Ba2ZnWO6 (Fm-3m) by r²SCAN -> vib. entropy (50 K) 20 J/(mol K), vib. entropy (100 K) 72 J/(mol K), vib. entropy (200 K) 167 J/(mol K), vib. entropy (298 K) 243 J/(mol K), vib. entropy (600 K) 398 J/(mol K), vib. entropy (1000 K) 521 J/(mol K)
Ni2Pt6Al (C2/m) by r²SCAN -> ΔE_hull 30 meV/atom, cohesive energy Ec 5.59 eV atom⁻¹, density of states at the Fermi energy 0.61 per eV per atom, γ_bare 12.96 mJ/(mol K²), density 17.12 g/cm³, ΔEf with SOC -0.354 eV atom⁻¹